- orthorhombic Tl2PdClBr3 [Amm2]: r2SCAN meta-GGA conventional cell volume (Z = 2) 472.8 Å³, volume per atom 33.77 Å³
- hexagonal LiGeN [P6_3mc]: DFT (PBEsol) conventional cell volume 71.66 Å³, number of formula units Z 2
- ZnMnCl4 [P2/m]: r2SCAN+U+rVV10 conventional cell volume 131.5 Å³, number of formula units Z 1
- orthorhombic Ta3Co4Ge4 [Immm]: r2SCAN meta-GGA conventional cell volume (Z = 2) 300.4 Å³
- NaRuO3 [C2/m]: N12 conventional cell volume 237.5 Å³, number of atoms in the cell 20
- triclinic CsPbO(CO3) [P1]: r2SCAN meta-GGA conventional cell volume (14 atoms) 249.2 Å³
- rhombohedral Cd3Zn2S4Se [R3m]: r2SCAN+D3(BJ)-ATM conventional cell volume (hexagonal axes) 699.3 Å³, number of formula units Z 3
- rhombohedral AlZn2SbO6 [R3]: r2SCAN meta-GGA conventional cell volume (hexagonal axes, Z = 3) 301.2 Å³
- MgAl2SiN4 [Pmn21]: r2SCAN+rVV10 conventional cell volume 167.4 Å³, number of formula units Z 2, volume per atom 10.46 Å³
- monoclinic Li2PbGeS4 [C2/m]: PET-OMat-S (machine-learned potential) conventional cell volume 333.7 Å³, number of atoms in the cell 16, volume per atom 20.86 Å³
- monoclinic BaIn2O4 [P2_1/c]: rVV10 conventional cell volume (Z = 8) 864.6 Å³
- tetragonal V3P [P4_2/n]: r2SCAN meta-GGA conventional cell volume 407.4 Å³, number of atoms in the cell 32
- monoclinic RuBi2O6 [C2/m]: SevenNet-0 (machine-learned potential) conventional cell volume (36 atoms) 501.2 Å³
- orthorhombic In2Te5 [Cmc2_1]: PET-MAD-S 1.6+D3(BJ) (machine-learned potential) conventional cell volume (Z = 4) 967.6 Å³
- tetragonal CaYCu2 [P4/mmm]: r2SCAN meta-GGA conventional cell volume 86.44 Å³, number of formula units Z 1, volume per atom 21.61 Å³
- tetragonal CrCo2Ru [I-4m2]: DFT (PBEsol) conventional cell volume (8 atoms) 89.02 Å³